First-principles data

r²SCAN predicts that diffusion of the Sn_Al-V_Al complex in fcc Al has an Em (3D) of 0.89 eV, a highest solute-jump saddle-point energy Esp of 0.44 eV, an activation energy for diffusion of 1.38 eV, a vacancy formation energy E_f of 0.79 eV and a binding energy of the solute-vacancy pair (positive when bound) of 0.30 eV. Measurements on Al (phase not stated) find an activation energy of diffusion of 119 kJ/mol, or 1.23 eV (for Sn, 649 to 906 K, radiotracer).
RPA+ on r2SCAN's orbitals gives Na migration by the interstitial mechanism in TiO2 (rutile, charge +1) (remark: this method missed its lab check) an activation energy for migration along [0 0 1] of 0.11 eV.
r²SCAN predicts that C migration by the interstitial mechanism in Al2O3 (R-3c) (corundum, charge -2) has an Em (3D) of 2.14 eV.
HSE predicts that Zr_i diffusion in diamond-cubic Si (singly positive, unpaired electrons: 3) (remark: If the spin changes on the way, to 1 unpaired electrons, the barrier in r2SCAN could be as low as 2.15 eV; If the spin changes on the way, to 1 unpaired electrons, the barrier in HSE06 could be as low as 2.20 eV) has an Em (3D) of 2.65 eV.
HSE predicts that Ni_i diffusion in bixbyite Sc2O3 (net charge 0) has an Em (3D) of 0.79 eV.
r2SCAN on a learned potential's paths predicts that Pd_i diffusion in CaPd2Si2 (#139) (path: the easiest) has a migration energy of 0.53 eV.
HSE06 on a learned potential's paths gives Sc migration by the vacancy mechanism in Sc6WO12 (R-3) (charge: 3, path: the easiest) a migration energy of 2.21 eV.
HSE06 on a learned potential's paths predicts that Cd_i diffusion in CdGaSbS (#160) (ion charge: 2, path: the easiest) has a migration energy of 0.31 eV.